Calculated properties

Mg$_{5}$Eu (space group F$\bar{4}$3m)
functional: HSE12s
conventional cell volume: 654.8 Å³
number of formula units Z: 4

Mg$_{2}$CaSb$_{2}$ (space group P$\bar{3}$m1)
functional: HSE06 hybrid DFT
conventional cell volume (5 atoms): 142.2 Å³
volume per atom: 28.44 Å³

PbGe3Te4 (space group R3m)
functional: r2SCAN meta-GGA
conventional cell volume (hexagonal axes): 743.6 Å³
number of formula units Z: 3
volume per atom: 30.98 Å³

Pb$_{2}$PO$_{4}$I (space group P2$_{1}$/c)
functional: r2SCAN meta-GGA
conventional cell volume (Z = 4): 648.3 Å³

Bi$_{2}$SnPb (space group P3m1)
functional: SevenNet-l3i5 (machine-learned potential)
remark: doubtful: it relaxed to a cell whose proportions differ from the given one's by over 8%
conventional cell volume (Z = 1): 176.1 Å³
volume per atom: 44.04 Å³

W$_{2}$ScCuO$_{8}$ (space group P2)
functional: DFT (PBEsol)
conventional cell volume: 135.2 Å³
number of formula units Z: 1

SnTi$_{3}$Y$_{4}$O$_{14}$ (space group R$\bar{3}$m)
functional: r2SCAN meta-GGA
conventional cell volume (hexagonal axes): 789.4 Å³
number of atoms in the cell: 66

Sc2GaAl (space group Cmcm)
functional: r2SCAN meta-GGA
conventional cell volume (16 atoms): 309.6 Å³

FeN$_{2}$ (space group Pnnm)
functional: MACE-MPA-0 (machine-learned potential)
remark: doubtful: it relaxed to a cell whose proportions differ from the given one's by over 8%
conventional cell volume: 47.17 Å³
number of atoms in the cell: 6

NiMnN$_{2}$ (space group I$\bar{4}$2d)
functional: PET-OMat-S (machine-learned potential)
conventional cell volume (Z = 4): 158.7 Å³
volume per atom: 9.917 Å³

PbCdPSb (space group R3m)
functional: DFT (PBEsol)
conventional cell volume (hexagonal axes): 378.1 Å³
number of formula units Z: 3
volume per atom: 31.51 Å³

EuLiAs (space group Pnma)
functional: PBE+U
conventional cell volume: 274.7 Å³
number of atoms in the cell: 12
volume per atom: 22.89 Å³

Pb5Se7 (space group C2/m)
functional: PET-OMat-S (machine-learned potential)
conventional cell volume: 720.3 Å³
number of formula units Z: 2

Zn$_{4}$CdS$_{2}$Se$_{3}$ (space group Imm2)
functional: DFT (PBEsol)
conventional cell volume: 442.0 Å³
number of formula units Z: 2

ZnLiAs (space group P6$_{3}$mc)
functional: r2SCAN meta-GGA
conventional cell volume (Z = 2): 99.48 Å³

face-centered cubic Pd
functional: DFT-LDA
conventional cell volume (4 atoms): 56.59 Å³

Y$_{4}$CaGe$_{4}$Te (space group Pmmn)
functional: r2SCAN meta-GGA
conventional cell volume: 489.6 Å³
number of formula units Z: 2
volume per atom: 24.48 Å³

TiCdK$_{2}$O$_{4}$ (space group I$\bar{4}$)
functional: DFT (PBEsol)
conventional cell volume (Z = 2): 277.2 Å³

Ag$_{2}$PdY$_{3}$ (space group P4/mmm)
functional: PET-OMat-S (machine-learned potential)
conventional cell volume (6 atoms): 140.0 Å³

ZrHgTeO$_{6}$ (space group P4$_{2}$nm)
functional: r2SCAN+rVV10
conventional cell volume: 233.3 Å³
number of atoms in the cell: 18

BeAc$_{2}$O$_{4}$ (space group Pnma)
functional: r2SCAN meta-GGA
conventional cell volume: 382.5 Å³
number of formula units Z: 4

V2SiO4 (space group Fd-3m)
functional: r2SCAN meta-GGA
conventional cell volume: 552.7 Å³
number of atoms in the cell: 56

Cu$_{5}$Sr (space group F$\bar{4}$3m)
functional: mBEEF
conventional cell volume (24 atoms): 371.8 Å³
volume per atom: 15.49 Å³

BiAsO$_{3}$ (space group P2$_{1}$/c)
functional: optB86b-vdW
conventional cell volume (20 atoms): 301.2 Å³
volume per atom: 15.06 Å³